First-principles data

Formula, Symmetry, System, Theory, Remark, Result
KCdZnBr5, "C2/c, no. 15", -, r²SCAN+rVV10, -, effective mass of electrons at an angle of 15° to the crystallographic c axis 0.36 m₀; m_e* along b 0.38 m₀; effective electron mass at 15° to the a* axis 0.43 m₀
InGa9Al2, "P4/mmm, no. 123", -, DFT-r2SCAN, -, mean atomic volume 18.2 Å³/atom
MnPt (001) (P4/mmm) on PbTiO3 (100) (P4mm), -, -, r²SCAN+rVV10, -, minimum interfacial distance 1.98 Å; interface dipole 0.83 eV
C4H6ClLiO6, P-1, -, r²SCAN+rVV10, -, averaged Li self-IFC 78 N/m; averaged H self-IFC 230 N/m; averaged C self-IFC 837 N/m; averaged O self-IFC 395 N/m; averaged Cl self-IFC 1333 N/m
Cs3CaCe2S6, "C2/m, no. 12", -, r²SCAN+rVV10, -, N(E_F) 0.90 per eV per atom
Ta2AlB6, P6/mmm, -, DFT-r2SCAN, -, mean interband ε″ (800–2500 nm) 31
ScNiAs, F-43m, elements: metals, DFT-r2SCAN, another defect is cheaper, minimum site-exchange energy of two unlike atoms 7.21 eV
scandium arsenate, "P21/c, no. 14", -, DFT-PBEsol, -, conduction-band effective mass 0.51 m₀